Calculated properties

AgP$_{3}$S$_{6}$ (P2/c), p-type transport by r2SCAN + SOC → Seebeck coefficient at room temperature and a carrier concentration of 1e+18 cm⁻³ 608 μV K⁻¹, Seebeck coefficient at room temperature and a carrier concentration of 1e+19 cm⁻³ 411 μV K⁻¹, Seebeck coefficient at room temperature and a carrier concentration of 1e+20 cm⁻³ 228 μV K⁻¹, Seebeck coefficient at room temperature and a carrier concentration of 1e+21 cm⁻³ 102 μV K⁻¹
BaSrZr$_{2}$O$_{6}$ (Cmmm), free carriers (electrons) by r2SCAN + SOC → Seebeck coefficient at room temperature and a carrier concentration of 1e+18 cm⁻³ -470 μV K⁻¹, Seebeck coefficient at room temperature and a carrier concentration of 1e+19 cm⁻³ -279 μV K⁻¹, Seebeck coefficient at room temperature and a carrier concentration of 1e+20 cm⁻³ -128 μV K⁻¹, Seebeck coefficient at room temperature and a carrier concentration of 1e+21 cm⁻³ -44 μV K⁻¹